Computed values

Within PBE+D3(BJ), BiSb2AsSeTe5 [#8] is found to have a conventional cell volume (Z = 2) of 603.4 Å³ and a volume per atom of 30.17 Å³.
Within r2SCAN meta-GGA, MoLi2Te3 [#7] is found to have a conventional cell volume of 1844 Å³ and a number of formula units Z of 12.
AlFr6Sb3 [#11] was studied in r²SCAN+rVV10, where its conventional cell volume equals 916.2 Å³ and its number of formula units Z equals 2.
Nb4Ca3KO12 [#204] was studied in r2SCAN meta-GGA, where its conventional cell volume equals 496.4 Å³ and its number of atoms in the cell equals 40.